We ran G0W0 with the Wannier-Mott model (from r2SCAN) on monoclinic NaSbS2 [C2/c] and found that its G0W0-BSE energy of the first direct exciton is 1.77 eV.